monoclinic Bi2TeSI2 in Pm, no. 6 by r²SCAN+rVV10 => hole mass along the b-axis 0.95 mₑ, m* of holes at 17° from the normal to (100) 1.6 mₑ, hole effective mass at 17 degrees from the crystallographic c direction 3.2 mₑ
KF in Fm-3m by BLYP => elastic constant C33 56.8 GPa, elastic constant C44 14.2 GPa, elastic constant C66 14.2 GPa; vs experiment: C44 12.5 GPa (single crystal, 300 K)
Hf3Ru4P4 in Immm by r2SCAN meta-GGA => absorption cross section per particle volume (C_abs/V) for a small sphere immersed in water, 400 to 700 nm 11 μm²/μm³, absorption cross section per particle volume (C_abs/V) for a small sphere immersed in water, 700 to 1350 nm 5.3 μm²/μm³
orthorhombic CaLaAg3 in Cmcm, no. 63 by r2SCAN meta-GGA => mean atoms-in-molecules (AIM) charge on Ca 1.33 e, mean atoms-in-molecules (AIM) charge on La 1.51 e, mean atoms-in-molecules (AIM) charge on Ag -0.94 e
Ti4Pd2Zn in R-3m by r2SCAN meta-GGA => ρλ along the worst axis 24.7 ×10⁻¹⁶ Ω m²
monoclinic KMn(HCO2)3 in C2/c, no. 15 by r²SCAN+U => effective mass of electrons at an angle of 7° to [101] 4.5 mₑ, me*[010] 14 mₑ, electron effective mass me* at 23° from c 22 mₑ
monoclinic Pb2MgSnSe4 in P2/m, no. 10, +1.5% axial strain in the [010] direction by r2SCAN meta-GGA => lowest zone-centre optic mode frequency (negative when imaginary) 27.84 cm-1
triclinic ZnGa2TeSe3 in P1, no. 1 by r²SCAN+rVV10 and r²SCAN (remark: signs depend on the cell's orientation) => piezoelectric modulus e31 -0.01 C m⁻², piezoelectric modulus e32 0.02 C m⁻², piezoelectric modulus e33 0.00 C m⁻², piezoelectric modulus e34 0.01 C m⁻², piezoelectric modulus e35 0.04 C m⁻², piezoelectric modulus e36 -0.09 C m⁻²
InGa3O6 in P-1 by r²SCAN+rVV10 => theoretical density 6.19 g cm⁻³, energy above the lowest-energy combination of other phases 16 meV atom⁻¹, cohesive energy (E_coh) 4.96 eV atom⁻¹
tetragonal MgFeCoP2 in I-4m2, no. 119 by r2SCAN meta-GGA => absorption cross section per particle volume (C_abs/V) for a small sphere immersed in water, 400 to 700 nm 17 μm²/μm³, absorption cross section per particle volume (C_abs/V) for a small sphere immersed in water, 700 to 1350 nm 5.2 μm²/μm³
V3Ni12Zn in P4/mmm by r2SCAN meta-GGA => computed bandgap 0.00 eV
orthorhombic vanadium (V) in Pmma, no. 51 by r2SCAN meta-GGA (remark: has imaginary modes; without LO-TO splitting) => highest-frequency Γ mode without LO–TO splitting 292 cm-1
Cu2AlCrO4 in P-3m1, at 600 K by r²SCAN+U => cubic anharmonic force as a percentage of the harmonic force at classical thermal displacements 20, percentage contribution of four-phonon processes to the scattering of heat-carrying phonons 16, off-diagonal contribution to lattice thermal conductivity in percent 2
monoclinic GeSe3 in Cc, no. 9 by r²SCAN+rVV10 => magnetization M 0.00 μB per atom
Hf2Ni3 in I4/mmm by r²SCAN+rVV10 => Ep,mid/Ep,max of the three principal plasma energies 0.99, solar-weighted absorptance of a planar surface 48 %, light transmittance τv of a layer of thickness 10 nm under daylight illumination 28 %, localized surface plasmon resonance quality factor −ε1/ε2 at 633 nm 0.00, optical reflectivity at a wavelength of 633 nm 42 %, reflectance difference between polarizations at 633 nm 2 points
triclinic C9H16N2O3 in P-1, no. 2 by r²SCAN+rVV10 => electron effective mass me* at 16° from c 5.2 mₑ, electron mass in a direction 22° away from the perpendicular to the b–c plane 13 mₑ, effective mass of electrons at an angle of 8° to [110] 15 mₑ
orthorhombic C10H18N4O3 in Cmcm, no. 63 by r²SCAN+rVV10 => electron m* (∥ a) 2.1 mₑ, me*[010] 7.4 mₑ
CaCo2As2 in P4/nmm by r2SCAN meta-GGA => average QTAIM atomic volume of Ca 12.8 Å^3, average QTAIM atomic volume of Co 13.6 Å^3, average QTAIM atomic volume of As 20.3 Å^3
Ag (111) in contact with Ni2B (101) by r²SCAN+rVV10 => W_sep 2.83 J/m^2, work of adhesion (lesser of the work of separation and twice the metal surface energy) 2.48 J/m^2, contact angle 0 degrees, equilibrium interface separation deq 2.00 Å
monoclinic Lu2CoGe2 in C2/m, no. 12 by r2SCAN meta-GGA => lutetium 5d occupation number per atom 2.2, EF-referenced center of mass of the occupied Lu 5d partial DOS -2.82 eV, lutetium 4f occupation number per atom 14, EF-referenced center of mass of the occupied Lu 4f partial DOS -4.86 eV, cobalt 3d occupation number per atom 8.0, EF-referenced center of mass of the occupied Co 3d partial DOS -1.57 eV
Ba3CaRuO6 in R-3c by r2SCAN meta-GGA => energy separation to the next valence band of the same spin 0.70 eV
cubic TaFeRhZn in F-43m, no. 216 by r²SCAN + SOC => orbital moment of Fe for c-axis magnetisation 0.055 Bohr magnetons
WNi5PtCu5 in Cm, at 10 GPa by DFT (PBEsol) => density of states N(E) averaged over approximately EF ± 0.4 eV 0.585 states/eV per atom
tetragonal TiNi6Ga in P4/mmm, no. 123 by r²SCAN + SOC => spin part of the magnetisation 0.07 T